[DFT (PBEsol)] PdNi6 [R-3m], (11-20) surface, 3.8 Å film: surface energy = 2.42 J/m²